r2SCAN run on cubic barium stannate, absolute temperature 600 K finished: frequency at which the normalised accumulated lattice thermal conductivity for 100 nm crystallites reaches 50% = 133 1/cm, frequency at which the normalised accumulated lattice thermal conductivity for 100 nm crystallites reaches 90% = 310 1/cm
r2SCAN run on YbNi2H6 (P6/mmm, #191) finished: number of electrons in occupied 5d states per Yb atom = 1.9, band center ε_5d − EF of occupied Yb states = -4.44 eV, number of electrons in occupied 4f states per Yb atom = 13.6, band center ε_4f − EF of occupied Yb states = -0.70 eV, number of electrons in occupied 3d states per Ni atom = 8.8, band center ε_3d − EF of occupied Ni states = -2.18 eV
r²SCAN shifted to the HSE06 gap run on Bi2GeO5 (Cm, #8) finished: index of refraction at 589 nm for light polarized 54° from the c-axis = 2.06, refractive index at 589 nm for light polarized at 12° to a = 2.22, real part of the refractive index for E ∥ b at 589 nm = 2.24
r²SCAN with spin–orbit coupling run on Sn2Sb2Te5 (P-3m1) finished: SOC-corrected r2SCAN band gap = 0.00 eV
r2SCAN run on Ag2HgGeTe4 (I-4, #82), biaxially strained by +1.5% in the (001) plane finished: lowest zone-center optical phonon frequency (negative if imaginary) = 19.75 1/cm
r²SCAN+U run on Mg3FeO4 (C2/m, #12) finished: average on-site plus induced spin moment μs per Fe = 4 μ_B
GW (G0W0 from r²SCAN) run on Ga4Al2As5P (Cm, #8) finished: computed E_gap = 2.0 eV
r²SCAN+rVV10 run on LuNbGe (P4/nmm, #129) finished: enthalpy of formation = -0.7 eV atom⁻¹
HSE06+BSE run on Mg2LaTaO6 (R-3) (remark: doubtful) finished: binding energy of the lowest Q = 0 exciton = 1.267 eV, first bright exciton energy EX = 4.875 eV, refractive index at 589 nm including excitonic effects = 2.045
r2SCAN run on Au4ZnGa2 (R-3m, #166) finished: density of electronic states at εF = 0.26 per eV per atom
r²SCAN shifted to the HSE06 gap run on Sc2(SO4)3 (R-3c) finished: direct optical absorption onset E_onset at 1 μm⁻¹ = 6.66 eV, computed absorption onset relative to the band gap = 0.11 eV, direct optical absorption onset E_onset at 10 μm⁻¹ = 6.78 eV, coefficient of direct absorption for 589 nm light = 0.00 per μm, ideal solar cell efficiency η (thickness L = 0.5 μm, direct absorption) = 0.0 %
r2SCAN run on Ni12AlAs3 (P4/mmm) finished: interband ε2 at 3 eV = 9.4, interband ε2 at 5 eV = 9.0
HSE06 run on Ca2Zr3O8 (100) surface (C2/m, #12), top layer Ca, then 2 O, from the bulk band edges finished: surface ionisation energy = 5.3 eV
r²SCAN with spin–orbit coupling run on cesium hexafluoroarsenate (R-3, #148), electron carriers finished: Seebeck coefficient (1e+18 cm⁻³ doping, 300 K) = -477 μV/K, Seebeck coefficient (1e+19 cm⁻³ doping, 300 K) = -282 μV/K, Seebeck coefficient (1e+20 cm⁻³ doping, 300 K) = -113 μV/K, Seebeck coefficient (1e+21 cm⁻³ doping, 300 K) = -27 μV/K
r²SCAN with spin–orbit coupling run on Cr2CoB2 (Immm, #71) finished: magnetocrystalline anisotropy constant = 0.39 MJ/m³, MCA energy = 0.053 meV per magnetic atom
r²SCAN+rVV10 with HSE06 band edges run on P-3m1 Ag2BaS2(0001)/P-3m1 HfS2(0001) heterointerface finished: band offset VBM(Ag2BaS2) − VBM(HfS2) = 0.98 eV, band offset CBM(Ag2BaS2) − CBM(HfS2) = 1.12 eV